Simulation summary

Within MACE-MPA-0 (machine-learned potential), SnGeSi2O8 (Pmmm, #47) is found to have a cell volume V of 115.7 Å³, a number of formula units Z of 1 and a volume per atom of 9.639 Å³.